Calculated properties

Within r²SCAN+DMFT at 600 K, In<sub>2</sub>Co<sub>3</sub>O<sub>8</sub> (space group #12) (double counting: following, bands: r2scan, kelvin: 600) is found to have a spectral weight on magnetic ions normalised to the total at the poorer edge of the DMFT energy gap, assigned 0 if there is no gap or a broad band sets it of 0.00 %.
manganese bismuth telluride (space group #166) (double counting: following, bands: pbesol, kelvin: 600) was studied in PBEsol+DMFT at 600 K with no U on the anions, where its spectral weight on magnetic ions normalised to the total at the poorer edge of the DMFT energy gap, assigned 0 if there is no gap or a broad band sets it equals 1 %.
VPd6Te2 (space group I4mm) (double counting: fixed, bands: pbesol, kelvin: 600) was studied in PBEsol+DMFT at 600 K with a fixed double counting, where its spectral weight on magnetic ions normalised to the total at the poorer edge of the DMFT energy gap, assigned 0 if there is no gap or a broad band sets it equals 0.00 %.
CrTb<sub>6</sub>SbTe (space group #174) (j: 0.8, double counting: fixed, bands: r2scan, kelvin: 600) was studied in r²SCAN+DMFT at 600 K with J = 0.8 eV and a fixed double counting (remark: 4f levels left out), where its spectral weight on magnetic ions normalised to the total at the poorer edge of the DMFT energy gap, assigned 0 if there is no gap or a broad band sets it equals 0.00 %.
Within PBEsol+DMFT at 600 K with no U on the anions, Sr2CuO3 (space group Immm) (double counting: following, bands: pbesol, kelvin: 600) is found to have a spectral weight on magnetic ions normalised to the total at the poorer edge of the DMFT energy gap, assigned 0 if there is no gap or a broad band sets it of 0.00 %.
Within PBEsol+DMFT at 600 K with a fixed double counting, RhMnAs (space group #189) is found to have a spectral weight on magnetic ions normalised to the total at the poorer edge of the DMFT energy gap, assigned 0 if there is no gap or a broad band sets it of 0.00 %.
Within PBEsol+DMFT at 600 K with a fixed double counting, Ta<sub>5</sub>TiC<sub>6</sub> (space group #12) is found to have a spectral weight on magnetic ions normalised to the total at the poorer edge of the DMFT energy gap, assigned 0 if there is no gap or a broad band sets it of 0.00 %.
iron digermanide (space group #140) (j: 0.41, double counting: fixed, bands: pbesol, kelvin: 600) was studied in PBEsol+DMFT at 600 K with J = 0.41 eV and a fixed double counting, where its spectral weight on magnetic ions normalised to the total at the poorer edge of the DMFT energy gap, assigned 0 if there is no gap or a broad band sets it equals 0.00 %.
Within PBEsol+DMFT at 600 K with a fixed double counting, FeMn<sub>2</sub> (space group #139) is found to have a spectral weight on magnetic ions normalised to the total at the poorer edge of the DMFT energy gap, assigned 0 if there is no gap or a broad band sets it of 0.00 % and a site-averaged persistent magnetic moment μ_Mn in DMFT of 2.99 Bohr magnetons.
Pd<sub>2</sub>Fe (space group #139) was studied in PBEsol+DMFT at 600 K with a fixed double counting, where its spectral weight on magnetic ions normalised to the total at the poorer edge of the DMFT energy gap, assigned 0 if there is no gap or a broad band sets it equals 0.00 % and its site-averaged persistent magnetic moment μ_Fe in DMFT equals 2.93 Bohr magnetons.
Within PBEsol+DMFT at 600 K, TaRuO<sub>4</sub> (space group #65) (double counting: following, bands: pbesol, kelvin: 600) is found to have a spectral weight on magnetic ions normalised to the total at the poorer edge of the DMFT energy gap, assigned 0 if there is no gap or a broad band sets it of 0.00 %.
Within PBEsol+DMFT at 600 K, WHfN<sub>2</sub> (space group #62) is found to have a spectral weight on magnetic ions normalised to the total at the poorer edge of the DMFT energy gap, assigned 0 if there is no gap or a broad band sets it of 0.00 %.
Within r²SCAN+DMFT at 600 K with a fixed double counting, Fe<sub>12</sub>LaB<sub>6</sub> (space group #166) is found to have a spectral weight on magnetic ions normalised to the total at the poorer edge of the DMFT energy gap, assigned 0 if there is no gap or a broad band sets it of 0.00 % and a site-averaged persistent magnetic moment μ_Fe in DMFT of 0.66 Bohr magnetons.
Within r²SCAN+DMFT at 600 K with a fixed double counting, Sn<sub>5</sub>Mn<sub>9</sub>Nb<sub>4</sub>TaZr (space group #82) (double counting: fixed, bands: r2scan, kelvin: 600) is found to have a spectral weight on magnetic ions normalised to the total at the poorer edge of the DMFT energy gap, assigned 0 if there is no gap or a broad band sets it of 0.00 %.
Within r²SCAN+DMFT at 600 K with a fixed double counting, YCoGa3Ge (space group I4mm) is found to have a spectral weight on magnetic ions normalised to the total at the poorer edge of the DMFT energy gap, assigned 0 if there is no gap or a broad band sets it of 0.00 %.
FeLaSiH (space group #123) was studied in PBEsol+DMFT at 600 K with a fixed double counting, where its spectral weight on magnetic ions normalised to the total at the poorer edge of the DMFT energy gap, assigned 0 if there is no gap or a broad band sets it equals 0.00 %.